Within r2SCAN, O5Pb3Ti [P2_1] is found to have a volumetric mass density of 7.66 g/cc, an energy relative to the most stable decomposition products of 32 meV per atom and an E_coh of 4.97 eV/atom.